Calculated properties

According to MACE-MPA-0 (machine-learned potential), YInAl2O6 in R3 has a unit cell volume (hexagonal axes) of 338.2 Å³ and a number of atoms in the cell of 30.

According to PET-OMat-S (machine-learned potential), GeSi3C3Sn in Cm, no. 8 has a unit-cell volume of 229.3 Å³ and a number of atoms in the cell of 16.

According to SOGGA, HgPbSn2S3Se in Pm, no. 6 has a volume of the conventional unit cell of 190.5 Å³ and a number of atoms in the cell of 8.

At the r2SCAN+rVV10 level, CsAlTaSi2N5 in P3, no. 143 shows a unit cell volume (30 atoms) of 549.3 Å³.

At the r2SCAN meta-GGA level, PdSiS in Pca21, no. 29 shows a cell volume of 197.3 Å³ and a number of atoms in the cell of 12.

At the r2SCAN+U level, KLaCoO3 in P4/mmm, no. 123 shows a volume of the conventional unit cell (12 atoms) of 176.3 Å³.

At the r2SCAN+rVV10 level, Sr7Tl6Br2 in Cmmm, no. 65 shows a unit-cell volume (30 atoms) of 992.4 Å³ and a volume per atom of 33.08 Å³.

According to r2SCAN meta-GGA, Li2SrCr2Se5 in P21/m, no. 11 has a volume of the conventional unit cell (Z = 4) of 839.6 Å³.

According to r2SCAN meta-GGA, Na12V4O15(O2) in P1, no. 1 has a conventional cell volume (33 atoms) of 478.8 Å³ and a volume per atom of 14.51 Å³.

According to HSE06+D3, InFBrI in R3m, no. 160 has a cell volume V (hexagonal axes) of 303.7 Å³, a number of atoms in the cell of 12 and a volume per atom of 25.31 Å³.

According to SevenNet-0 (machine-learned potential), PbCd3Te4 in R3m, no. 160 has a conventional cell volume (hexagonal axes) of 931.5 Å³ and a number of atoms in the cell of 24.

At the r2SCAN+rVV10 level, CsYbInTe3 in Cmcm, no. 63 shows a unit cell volume (Z = 4) of 918.5 Å³.

According to r2SCAN meta-GGA, Pt2CuAl3 in P-3m1, no. 164 has a cell volume of 83.70 Å³ and a number of formula units Z of 1.

At the BEEF-vdW level, Ba2TiPdO6 in Fm-3m, no. 225 shows a unit cell volume (40 atoms) of 533.7 Å³.

According to MS2, hexagonal close-packed Zn has a unit cell volume (2 atoms) of 28.27 Å³.

At the r2SCAN+rVV10 level, Mg5CrNi2O8 in P4/mmm shows a unit cell volume (16 atoms) of 148.3 Å³.